Calculated properties

- scandium orthoaluminate (ScAlO3) (#167): MACE-MPA-0+D3(BJ) (machine-learned potential) unit cell volume (hexagonal axes) 282.9 Å³, number of formula units Z 6
- PbSr3S4 (P4/mmm): DFT-PBEsol unit cell volume 211.8 Å³, number of atoms in the cell 8
- TiTaCu (#129): PET-OMat-S (machine-learned potential) volume of the unit cell 94.40 Å³, number of atoms in the cell 6, volume per atom 15.73 Å³
- AlB2-type lutetium diboride: DFT-HSE06 cell volume V 33.75 Å³, number of atoms in the cell 3
- Y3TcO7 (#20): DFT-r2SCAN unit cell volume (44 atoms) 577.7 Å³
- W5MoN6 (#187): PET-OMAD-S (machine-learned potential) cell volume 120.9 Å³, number of formula units Z 1
- YScAg2Sn2 (#156): DFT-r2SCAN volume of the conventional unit cell (6 atoms) 135.8 Å³
- Ge2SbBiTe5 (#156): rev-vdW-DF2 conventional cell volume (Z = 1) 276.0 Å³, volume per atom 30.67 Å³
- RbRuS2 (#15): r2SCAN+rVV10 cell volume (16 atoms) 408.8 Å³
- lithium strontium germanate (Li2SrGeO4) (#152): DFT-r2SCAN unit-cell volume (Z = 3) 286.6 Å³
- K2Na2HgAs2 (R-3m): DFT-HSE06 unit-cell volume (hexagonal axes) 713.3 Å³, number of formula units Z 3
- Sc2Cu2In (#127): TM (remark: doubtful: the cell isn't fully relaxed) conventional cell volume (Z = 2) 175.7 Å³
- Cs3BN2 (#139): r2SCAN+rVV10 unit cell volume 306.4 Å³, number of formula units Z 2, volume per atom 25.53 Å³
- niobium(IV) sulfide (NbS2) (#136): DFT-r2SCAN cell volume 122.5 Å³, number of formula units Z 2
- FeAgAl2 (#129): DFT-r2SCAN cell volume (80 atoms) 1105 Å³
- Ti3Nb3W2Al4 (#139): DFT-r2SCAN unit cell volume 393.7 Å³, number of atoms in the cell 24, volume per atom 16.41 Å³